Computed values

When Ge₂SSe in R3̄m, rhombohedral is calculated with LDA, the unit cell volume (hexagonal axes) is 236.7 Å³ and the number of atoms in the cell is 12.

We ran PBE on B2 NiAl in Pm-3m and found that its cell volume V is 24.26 Å³ and its number of atoms in the cell is 2.

We ran r2SCAN on AgCu5 in P-3m1 and found that its volume of the conventional unit cell is 75.55 Å³ and its number of atoms in the cell is 6.

We ran vdW-DF3-opt2 on La₂In₂Se₅S in Cm, monoclinic and found that its unit cell volume is 595.0 Å³ and its number of atoms in the cell is 20.

We ran PET-OMat-S (machine-learned potential) on PtCoCu₄Ni₂ in P4/mmm, tetragonal and found that its cell volume is 95.74 Å³, its number of atoms in the cell is 8 and its volume per atom is 11.97 Å³.

When LiYTeSe in R3m, rhombohedral is calculated with HSE06, the volume of the unit cell (hexagonal axes) is 308.2 Å³ and the number of atoms in the cell is 12.

We ran r2SCAN on Mn₄FeGe in P6̄m2, hexagonal and found that its unit-cell volume is 83.70 Å³ and its number of atoms in the cell is 6.

When C₄H₅BrN₂O in P1̄, triclinic is calculated with r2SCAN+D3(BJ), the cell volume (Z = 2) is 282.9 Å³ and the volume per atom is 10.88 Å³.